Calculated properties

r2SCAN+rVV10 shifted to the HSE06 gap run on Ba2SnTe3 [C2/c] finished: long-wavelength refractive index = 2.79, high-frequency relative permittivity = 7.80, optical constant n at 589 nm = 3.31, optical anisotropy Δn in the long-wavelength limit = 0.079, birefringence at a wavelength of 589 nm = 0.228, optical absorption edge at 1 μm⁻¹ (direct transitions only) = 2.32 eV
r2SCAN shifted to the HSE06 gap run on Rb2MgZnF6 [P4/mmm] finished: long-wavelength refractive index = 1.48, high-frequency relative permittivity = 2.18, optical constant n at 589 nm = 1.48, optical anisotropy Δn in the long-wavelength limit = 0.004, birefringence at a wavelength of 589 nm = 0.004, reciprocal dispersive power = 110
r2SCAN shifted to the HSE06 gap run on FeCr2SeS3 [Imm2] finished: long-wavelength refractive index = 3.12, high-frequency relative permittivity = 9.75, optical constant n at 589 nm = 3.33, optical anisotropy Δn in the long-wavelength limit = 0.074, birefringence at a wavelength of 589 nm = 0.241, optical absorption edge at 1 μm⁻¹ (direct transitions only) = 1.82 eV
r2SCAN+rVV10 shifted to the HSE06 gap run on NaSr2BiO [P4/mmm] finished: long-wavelength refractive index = 2.77, high-frequency relative permittivity = 7.70, optical constant n at 589 nm = 3.06, optical anisotropy Δn in the long-wavelength limit = 0.233, birefringence at a wavelength of 589 nm = 0.061, optical absorption edge at 1 μm⁻¹ (direct transitions only) = 1.01 eV
r2SCAN shifted to the HSE06 gap run on BaZn(BO3)F [P-6] finished: long-wavelength refractive index = 1.67, high-frequency relative permittivity = 2.80, optical constant n at 589 nm = 1.69, optical anisotropy Δn in the long-wavelength limit = 0.026, birefringence at a wavelength of 589 nm = 0.027, reciprocal dispersive power = 64
r2SCAN shifted to the HSE06 gap run on RbCuF3 [P4/mbm] finished: long-wavelength refractive index = 1.61, high-frequency relative permittivity = 2.61, optical constant n at 589 nm = 1.65, optical anisotropy Δn in the long-wavelength limit = 0.038, birefringence at a wavelength of 589 nm = 0.040, reciprocal dispersive power = 24
r2SCAN shifted to the HSE06 gap run on Ca2GeS4 [P2_1] finished: long-wavelength refractive index = 2.23, high-frequency relative permittivity = 4.99, optical constant n at 589 nm = 2.32, optical anisotropy Δn in the long-wavelength limit = 0.040, birefringence at a wavelength of 589 nm = 0.043, reciprocal dispersive power = 19
r2SCAN+rVV10 shifted to the HSE06 gap run on Rb2NaInI4 [P2/m] finished: long-wavelength refractive index = 1.93, high-frequency relative permittivity = 3.72, optical constant n at 589 nm = 2.01, optical anisotropy Δn in the long-wavelength limit = 0.031, birefringence at a wavelength of 589 nm = 0.036, reciprocal dispersive power = 15
r2SCAN shifted to the HSE06 gap run on Rb2Co2PdS4 [C2/m] finished: long-wavelength refractive index = 2.48, high-frequency relative permittivity = 6.13, optical constant n at 589 nm = 2.89, optical anisotropy Δn in the long-wavelength limit = 0.347, birefringence at a wavelength of 589 nm = 0.659, optical absorption edge at 1 μm⁻¹ (direct transitions only) = 2.27 eV
r2SCAN+rVV10 shifted to the HSE06 gap run on C12H18BaN8O10 [C2] finished: long-wavelength refractive index = 1.68, high-frequency relative permittivity = 2.83, optical constant n at 589 nm = 1.71, optical anisotropy Δn in the long-wavelength limit = 0.144, birefringence at a wavelength of 589 nm = 0.155, reciprocal dispersive power = 40
r2SCAN shifted to the HSE06 gap run on LiCu3TiSe4 [P-43m] finished: long-wavelength refractive index = 2.63, high-frequency relative permittivity = 6.93, optical constant n at 589 nm = 2.95, optical absorption edge at 1 μm⁻¹ (direct transitions only) = 2.68 eV, calculated absorption onset relative to the band gap = 0.47 eV, optical absorption edge at 10 μm⁻¹ (direct transitions only) = 2.81 eV
r2SCAN+rVV10 shifted to the HSE06 gap run on Cs3La2SmS6 [C2/m] finished: long-wavelength refractive index = 2.15, high-frequency relative permittivity = 4.63, optical constant n at 589 nm = 2.25, optical anisotropy Δn in the long-wavelength limit = 0.075, birefringence at a wavelength of 589 nm = 0.093, reciprocal dispersive power = 14